First-principles data

P6/mmm MgB2(0001) on P63/mmc La(0001) / r2SCAN+rVV10 / ideal work of separation (W_sep) 3.99 J/m2 / d_min (film–substrate) 2.52 Å / work function of MgB2 minus that of La 2.37 eV
WN(10-10) (P-6m2) covered by MnBi(10-10) (P6_3/mmc) / r2SCAN+rVV10 / ideal work of separation (W_sep) 0.48 J/m2 / d_min (film–substrate) 3.11 Å / work function of MnBi minus that of WN -0.69 eV
Ru(0001) on ZrO2(101) (tetragonal zirconia type) / r2SCAN+rVV10 (remark: this method failed a lab check: a work of adhesion's change between two substrates) / separation work 1.72 J/m2 / adhesion energy Wad (capped at twice the metal's surface energy) 1.72 J/m2 / contact angle θ 118 °
Fm-3m Ar(111) on P63/mmc GaSe(0001) / r2SCAN+rVV10 / ideal work of separation (W_sep) 0.138 J/m2 / d_min (film–substrate) 4.05 Å / interface dipole -0.0920 eV
P63/mmc Ti3Al(0001) on P4/nmm BaZrN2(001) / r2SCAN+rVV10 (remark: this method failed a lab check: work of separation) / ideal work of separation (W_sep) 1.35 J/m2
Ibam Ba2ZnBi2(110) on P42/mnm GeO2(110) / r2SCAN+rVV10 / ideal work of separation (W_sep) 1.12 J/m2 / d_min (film–substrate) 2.52 Å / interface dipole -3.67 eV
AlGaAs2(100) (P-4m2) [zincblende (110)] covered by Ge(110) (Fd-3m), coincidence cell 3 / r2SCAN+rVV10 / ideal work of adhesion 1.52 J/m2 / closest approach of atoms across the junction 2.47 Å / interface dipole 0.24 eV
Rb2S5(001) (P2_12_12_1) covered by LaPd3(100) (Pm-3m) / r2SCAN+rVV10 (remark: this method failed a lab check: work of separation) / ideal work of separation (W_sep) 2.56 J/m2
P42/nmc HfO2(001) on P4/nmm Ba2OTe(001) / r2SCAN+rVV10 / ideal work of separation (W_sep) 0.76 J/m2 / d_min (film–substrate) 2.82 Å / interface dipole 1.75 eV
Au(001) on B-terminated aluminium diboride-structured ScB2(11−21) / r2SCAN+rVV10 / separation work 2.98 J/m2 / adhesion energy Wad (capped at twice the metal's surface energy) 2.79 J/m2 / contact angle θ 0 ° / interfacial distance 1.54 Å
Xe(111) (Fm-3m) covered by CdSe(0001)A (P6_3mc) / r2SCAN+rVV10 / ideal work of separation (W_sep) 0.198 J/m2 / d_min (film–substrate) 4.18 Å / interface dipole 0.202 eV
ScCl3(0001) (R-3) covered by Pt3Si(110) (C2/m) / r2SCAN+rVV10 (remark: this method failed a lab check: work of separation) / ideal work of separation (W_sep) 0.351 J/m2
AlP(110) (F-43m) covered by Co2Si(100) (Pnma) / r2SCAN+rVV10 (remark: this method failed a lab check: work of separation) / ideal work of separation (W_sep) 3.16 J/m2
As2Te3(001) (C2/m) covered by HoTe(100) (Fm-3m) / r2SCAN+rVV10 (remark: this method failed a lab check: work of separation) / ideal work of separation (W_sep) 1.33 J/m2
ZnGa2O4(100) (Fd-3m) covered by BaO2(001) (I4/mmm) / r2SCAN+rVV10 / ideal work of separation (W_sep) 0.81 J/m2 / d_min (film–substrate) 1.88 Å
SrTiN2(001) (P4/nmm) covered by CoSi(100) (P2_13) / r2SCAN+rVV10 (remark: this method failed a lab check: work of separation) / ideal work of separation (W_sep) 1.18 J/m2
Al(001) on CrB-structured TaB(111) / r2SCAN+rVV10 / separation work 3.52 J/m2 / adhesion energy Wad (capped at twice the metal's surface energy) 2.39 J/m2 / contact angle θ 0 ° / interfacial distance 1.70 Å
MgO(100) (Fm-3m) covered by CuAl2(101) (I4/mcm) / r2SCAN+rVV10 (remark: this method failed a lab check: work of separation) / ideal work of separation (W_sep) 0.717 J/m2
Pm-3n V3Sn(111) on Fm-3m CeO2(111) / r2SCAN+rVV10 (remark: this method failed a lab check: work of separation) / ideal work of separation (W_sep) 3.38 J/m2
HfIr3(100) (Pm-3m) covered by VB(001) (Cmcm) / r2SCAN+rVV10 / ideal work of separation (W_sep) 5.81 J/m2 / d_min (film–substrate) 2.08 Å / work function of VB minus that of HfIr3 -1.09 eV
CaWO4(112) (I4_1/a) covered by RbLaS2(0001) (R-3m) / r2SCAN+rVV10 / ideal work of separation (W_sep) 0.211 J/m2 / d_min (film–substrate) 2.71 Å / interface dipole -0.888 eV
CuGaSe2(101) (I-42d) covered by CuInSe2(101) (I-42d), coincidence cell 2 / r2SCAN+rVV10 / ideal work of adhesion 1.23 J/m2 / closest approach of atoms across the junction 2.39 Å / interface dipole 0.09 eV
Li3NbO4(100) (I-43m) covered by BeO(10-10) (P6_3mc) / r2SCAN+rVV10 / ideal work of separation (W_sep) 0.907 J/m2 / d_min (film–substrate) 1.71 Å / interface dipole 0.991 eV
CdP2(110) (Pna2_1) covered by Au(111) (Fm-3m) / r2SCAN+rVV10 (remark: this method failed a lab check: work of separation) / ideal work of separation (W_sep) 1.29 J/m2
KO(110) (Cmce) covered by MgF2(110) (P4_2/mnm), coincidence cell 3 / r2SCAN+rVV10 / ideal work of separation (W_sep) 1.04 J/m2 / d_min (film–substrate) 1.97 Å / interface dipole 3.13 eV
Im-3m W(110) on P4/mmm TaRu(110), fit 4 / r2SCAN+rVV10 / ideal work of separation (W_sep) 6.19 J/m2 / d_min (film–substrate) 2.59 Å / work function of W minus that of TaRu 0.163 eV
Ag2BaS2(0001) (P-3m1) covered by ZrS2(0001) (P-3m1) / r2SCAN+rVV10 / ideal work of separation (W_sep) 0.470 J/m2 / d_min (film–substrate) 2.76 Å / interface dipole 0.181 eV
AgCd2GaS4(100) (Pmn2_1) covered by Mo3Te4(01-12) (R-3) / r2SCAN+rVV10 (remark: this method failed a lab check: work of separation) / ideal work of separation (W_sep) 0.293 J/m2
P41212 TeO2(110) on P-3m1 CaI2(0001) / r2SCAN+rVV10 / ideal work of separation (W_sep) 0.21 J/m2 / d_min (film–substrate) 2.25 Å / interface dipole -0.43 eV
Zr2InN(0001) (P6_3/mmc) covered by Co2MnSi(111) (Fm-3m) / r2SCAN+rVV10 / ideal work of separation (W_sep) 4.46 J/m2 / d_min (film–substrate) 2.38 Å / work function of Co2MnSi minus that of Zr2InN -0.94 eV
ZnGeAs2(110) (I-42d) covered by BaTiO3(11-20) (R3m) / r2SCAN+rVV10 / ideal work of separation (W_sep) 1.06 J/m2 / d_min (film–substrate) 1.88 Å / interface dipole -1.74 eV
R-3c GaBO3(10-14) on Pnma GeS(100) / r2SCAN+rVV10 / ideal work of separation (W_sep) 0.381 J/m2 / d_min (film–substrate) 2.78 Å / interface dipole 0.154 eV